Calculated properties

formula & space group & system & theory & remark & result \\
\hline
KPbIF$_{2}$ & Cmcm, no. 63 & - & r²SCAN & - & minimum lead–fluorine bond distance d$_{min}$ 2.38 Å; minimum potassium–fluorine bond distance d$_{min}$ 2.65 Å; minimum potassium–iodine bond distance d$_{min}$ 3.57 Å \\
La$_{10}$Ge$_{3}$As$_{3}$ & P$\bar{6}$2m, no. 189 & Ga incorporated on the Ge sublattice (Ga$_\text{Ge}$), sublattice concentration 1/6 & rev-vdW-DF2 & doubtful: it includes the strain energy of another functional's geometry & ΔE$_{sub}$ 0.81 eV \\